Computed values

| Crystal | Space group | Functional | Result |
|---|---|---|---|
| HfZr2Au | P4/mmm | r²SCAN | 11 component of the elastic stiffness tensor in Voigt notation 193 GPa; 12 component of the elastic stiffness tensor in Voigt notation 61.1 GPa; 13 component of the elastic stiffness tensor in Voigt notation 101 GPa; 33 component of the elastic stiffness tensor in Voigt notation 158 GPa; 44 component of the elastic stiffness tensor in Voigt notation 74.5 GPa; 66 component of the elastic stiffness tensor in Voigt notation 37.1 GPa |
| Te2SO7 | Pmn21 | r2SCAN+rVV10 and r2SCAN | 11 component of the elastic stiffness tensor in Voigt notation 115 GPa; 12 component of the elastic stiffness tensor in Voigt notation 54.4 GPa; 13 component of the elastic stiffness tensor in Voigt notation 27.4 GPa; 22 component of the elastic stiffness tensor in Voigt notation 97.1 GPa; 23 component of the elastic stiffness tensor in Voigt notation 26.2 GPa; 33 component of the elastic stiffness tensor in Voigt notation 40.8 GPa |
| ZnInAlTe2Se2 | P1 | r2SCAN+rVV10 | 45 component of the elastic stiffness tensor in Voigt notation -0.1 GPa; 46 component of the elastic stiffness tensor in Voigt notation 0.6 GPa; 56 component of the elastic stiffness tensor in Voigt notation 0.7 GPa |
| FeRh2Pt5 | Fmmm | r²SCAN | 44 component of the elastic stiffness tensor in Voigt notation 116 GPa; 55 component of the elastic stiffness tensor in Voigt notation 57.0 GPa; 66 component of the elastic stiffness tensor in Voigt notation 124 GPa |
| Bi6MgO4(AsO4)4 | P-1 | r²SCAN | 24 component of the elastic stiffness tensor in Voigt notation 5.7 GPa; 25 component of the elastic stiffness tensor in Voigt notation 0.8 GPa; 26 component of the elastic stiffness tensor in Voigt notation -0.2 GPa; 34 component of the elastic stiffness tensor in Voigt notation 12.6 GPa; 35 component of the elastic stiffness tensor in Voigt notation -7.2 GPa; 36 component of the elastic stiffness tensor in Voigt notation 7.8 GPa |
| Pd12In3Bi | P4/mmm | r²SCAN | 11 component of the elastic stiffness tensor in Voigt notation 183 GPa; 12 component of the elastic stiffness tensor in Voigt notation 148 GPa; 13 component of the elastic stiffness tensor in Voigt notation 140 GPa; 33 component of the elastic stiffness tensor in Voigt notation 185 GPa; 44 component of the elastic stiffness tensor in Voigt notation 65.5 GPa; 66 component of the elastic stiffness tensor in Voigt notation 66.7 GPa |
| potassium dithiomolybdate | C2/c | r2SCAN+rVV10 | 46 component of the elastic stiffness tensor in Voigt notation 2.0 GPa |
| AgInGeTe4 | I-4 | r2SCAN+rVV10 | 16 component of the elastic stiffness tensor in Voigt notation 1.1 GPa |
| Sr3In2Ga2 | C2/m | r²SCAN | 11 component of the elastic stiffness tensor in Voigt notation 72.0 GPa; 12 component of the elastic stiffness tensor in Voigt notation 17.3 GPa; 13 component of the elastic stiffness tensor in Voigt notation 21.7 GPa; 22 component of the elastic stiffness tensor in Voigt notation 67.0 GPa; 23 component of the elastic stiffness tensor in Voigt notation 17.5 GPa; 33 component of the elastic stiffness tensor in Voigt notation 74.9 GPa |
| CuSnBi | F-43m | r²SCAN | 11 component of the elastic stiffness tensor in Voigt notation 110 GPa; 12 component of the elastic stiffness tensor in Voigt notation 45.7 GPa; 44 component of the elastic stiffness tensor in Voigt notation 2.5 GPa |
| MgPtZn | Cmcm | r²SCAN | 11 component of the elastic stiffness tensor in Voigt notation 208 GPa; 12 component of the elastic stiffness tensor in Voigt notation 78.9 GPa; 13 component of the elastic stiffness tensor in Voigt notation 96.2 GPa; 22 component of the elastic stiffness tensor in Voigt notation 114 GPa; 23 component of the elastic stiffness tensor in Voigt notation 62.7 GPa; 33 component of the elastic stiffness tensor in Voigt notation 171 GPa |
| CsGd(CO3)2 | P-1 | r²SCAN | 11 component of the elastic stiffness tensor in Voigt notation 79.8 GPa; 12 component of the elastic stiffness tensor in Voigt notation 26.3 GPa; 13 component of the elastic stiffness tensor in Voigt notation 40.2 GPa; 22 component of the elastic stiffness tensor in Voigt notation 69.6 GPa; 23 component of the elastic stiffness tensor in Voigt notation 42.6 GPa; 33 component of the elastic stiffness tensor in Voigt notation 97.3 GPa |
| thallium(I) formate | Pnna | r²SCAN | 11 component of the elastic stiffness tensor in Voigt notation 20.9 GPa; 12 component of the elastic stiffness tensor in Voigt notation 6.9 GPa; 13 component of the elastic stiffness tensor in Voigt notation 4.3 GPa; 22 component of the elastic stiffness tensor in Voigt notation 22.5 GPa; 23 component of the elastic stiffness tensor in Voigt notation 16.2 GPa; 33 component of the elastic stiffness tensor in Voigt notation 20.0 GPa |
| Sr2Co2Ge2N | C2/m | r²SCAN | 44 component of the elastic stiffness tensor in Voigt notation 38.9 GPa; 55 component of the elastic stiffness tensor in Voigt notation 42.8 GPa; 66 component of the elastic stiffness tensor in Voigt notation 55.9 GPa; 15 component of the elastic stiffness tensor in Voigt notation -16.6 GPa; 25 component of the elastic stiffness tensor in Voigt notation 2.9 GPa; 35 component of the elastic stiffness tensor in Voigt notation 4.2 GPa |
| double perovskite Ba2MgUO6 | - | r²SCAN | 11 component of the elastic stiffness tensor in Voigt notation 186 GPa; 12 component of the elastic stiffness tensor in Voigt notation 81.1 GPa; 44 component of the elastic stiffness tensor in Voigt notation 69.8 GPa |
| YSc4Hf | Amm2 | r²SCAN | 44 component of the elastic stiffness tensor in Voigt notation 28.7 GPa; 55 component of the elastic stiffness tensor in Voigt notation 37.6 GPa; 66 component of the elastic stiffness tensor in Voigt notation 34.0 GPa |